* Ba2LiAuAs2 (barium lithium gold arsenide) [No. 187]: r2SCAN+rVV10 unit cell volume 161.6 Å³, number of formula units Z 1
* Mg3Zn3S4Se2 [No. 156]: DFT-PBEsol cell volume V 263.4 Å³, number of formula units Z 1
* YSc2In2N5 (yttrium scandium indium nitride) [No. 44]: r2SCAN+rVV10 volume of the unit cell (Z = 2) 249.5 Å³
* CuInGeSe4 [No. 82]: r2SCAN+rVV10 conventional cell volume 341.2 Å³, number of atoms in the cell 14, volume per atom 24.37 Å³
* YNiF6 (yttrium nickel fluoride) [No. 2]: r2SCAN+U unit cell volume (Z = 1) 108.1 Å³
* CsSc2F7 (cesium scandium fluoride) [No. 65]: DFT-PBEsol volume of the unit cell 293.9 Å³, number of atoms in the cell 20, volume per atom 14.70 Å³
* TlAg2AsO4 [No. 121]: DFT-r2SCAN conventional cell volume 252.8 Å³, number of formula units Z 2
* ScHfW3C5 (scandium hafnium tungsten carbide) [No. 51]: DFT-r2SCAN unit cell volume 439.2 Å³, number of formula units Z 4
* Ag3AlGa2O6 (silver aluminum gallium oxide) [No. 12]: MACE-MPA-0 (machine-learned potential) cell volume V 292.6 Å³, number of formula units Z 2
* Rb2AlPu3O12 (rubidium aluminum plutonium oxide) [No. 166]: DFT-r2SCAN volume of the conventional unit cell (hexagonal axes) 887.2 Å³, number of formula units Z 3
* titanium orthosilicate (TiSiO4) [No. 4]: SevenNet-0 (machine-learned potential) cell volume V (Z = 2) 250.8 Å³, volume per atom 20.90 Å³
* monoclinic strontium zinc tungstate: DFT-r2SCAN unit cell volume 250.2 Å³, number of atoms in the cell 20
* yttrium orthoscandate (YScO3) [No. 73]: DFT-r2SCAN unit cell volume (80 atoms) 1071 Å³
* Cs2SrPaSe4 (cesium strontium protactinium selenide) [No. 10]: r2SCAN+rVV10 cell volume V (8 atoms) 279.6 Å³
* gold (Au): DFT (LDA) volume of the unit cell (4 atoms) 67.31 Å³
* Cd2YNbO6 (cadmium yttrium niobium oxide) [No. 225]: DFT-r2SCAN unit cell volume (Z = 4) 561.5 Å³, volume per atom 14.04 Å³